formula, space group, functional, result
Li2HgSiS2Se2, Fmm2, PBEsol+D3, unit cell volume 682.9 Å³; number of formula units Z 4
rubidium hexafluorohafnate, P-3m1, PET-MAD-S 1.6 (machine-learned potential), unit cell volume (Z = 1) 153.0 Å³; volume per atom 17.00 Å³
Na3Ca2Th3F18, I-43m, r²SCAN+rVV10, unit cell volume (104 atoms) 1439 Å³; volume per atom 13.84 Å³
Th7Sb4Te8, Pm, r²SCAN+rVV10, unit cell volume 592.6 Å³; number of atoms in the cell 19; volume per atom 31.19 Å³
lead metastannate, R3m, rMS-RPBEl, unit cell volume (hexagonal axes) 214.2 Å³; number of formula units Z 3
Cd5S2Se2Te, R3m, DFT (PBEsol), "unit cell volume (hexagonal axes, 30 atoms) 834.7 Å³"
Mg2PtAl, P63/mmc, PET-OMat-S (machine-learned potential), unit cell volume (Z = 2) 143.7 Å³; volume per atom 17.96 Å³
NiAu3, I4/mmm, revTPSS, unit cell volume 123.1 Å³; number of atoms in the cell 8
cesium sodium lanthanum bromide, I4/m, r2SCAN meta-GGA, unit cell volume (20 atoms) 773.8 Å³
Mg4PtZn, F-43m, r2SCAN meta-GGA, unit cell volume (96 atoms) 1806 Å³
KBa2NpS5, Immm, r²SCAN+rVV10, unit cell volume (Z = 2) 564.7 Å³
Y2HgTl, Fm-3m, r2SCAN meta-GGA, unit cell volume (Z = 4) 419.0 Å³